First-principles data

According to PBE0, a pair made of a Sn-on-Ga substitution and a Ga vacancy in monoclinic Ga<sub>2</sub>O<sub>3</sub> (remark: Sn_Ga–v_Ga(+2) can rearrange into a lower defect; the host may rearrange around Sn_Ga–v_Ga(+2); Sn_Ga–v_Ga can rearrange into a lower defect) has an ε(2+/0) − E<sub>v</sub> of 1.67 eV.
At the r2SCAN with HSE06 band edges level, a W vacancy in high-temperature WLa<sub>2</sub>O<sub>6</sub> (2a site at (0, 0.25, 0.52)) shows an ε(1+/0) − E<sub>v</sub> of 1.39 eV, an E<sub>c</sub> − ε(1+/0) of 2.95 eV, an ε(0/1-) − E<sub>v</sub> of 1.47 eV, an E<sub>c</sub> − ε(0/1-) of 2.87 eV, an ε(1-/2-) − E<sub>v</sub> of 1.87 eV and an E<sub>c</sub> − ε(1-/2-) of 2.47 eV.